Simulation summary

Calculations on rhombohedral BaSrLa$_{2}$CoTe$_{2}$O$_{12}$ in R3, #146 with r²SCAN (remark: another spin order may be lower) yield a total magnetic moment of 3.00 μB/formula unit.
With HSE06+D3, we obtain for β-germanium disulfide in P2$_{1}$/c, #14 a total spin moment of 0.00 μB per formula unit.
Calculations on trigonal MnGe$_{5}$As$_{2}$ in P3m1, #156 with r²SCAN yield a total spin moment per formula unit of 0.00 μB.
With r2SCAN+rVV10, we obtain for hexagonal Ho$_{2}$CTe in P6$_{3}$/mmc, #194 (remark: 4f moments left out) a magnetic moment of 0.00 μB per formula unit.
Calculations on orthorhombic Ag$_{2}$S$_{3}$ in Cmcm, #63 with r2SCAN+D4 yield a net moment of 0.00 μB/formula unit.
With r2SCAN+rVV10, we obtain for monoclinic VTeI in P2$_{1}$/m, #11 a net magnetic moment of 2.00 μB/formula unit.
Calculations on monoclinic Cu$_{2}$OF$_{2}$ in C2/c, #15 with HSE yield a total spin moment of 0.00 μB per formula unit.
Calculations on CuAl2-type diiron boride with r²SCAN yield a net moment of 4.61 μB/formula unit.
With r²SCAN, we obtain for orthorhombic Au$_{2}$RuO$_{5}$ in Cmmm, #65 a total magnetic moment per formula unit of 0.00 μB.
Calculations on hexagonal In$_{2}$VCS in P$\bar{6}$m2, #187 with r²SCAN (remark: another spin order may be lower) yield a net moment per formula unit of 0.92 μB.
Calculations on Ba2MnTeO6 in Fm-3m with DFT-LDA (remark: not the ground state) yield a magnetic moment of 5.0 μB/formula unit.
With r²SCAN, we obtain for orthorhombic thallium chloride (TlCl) in Cmmm, #65 a total magnetic moment per formula unit of 0.00 μB.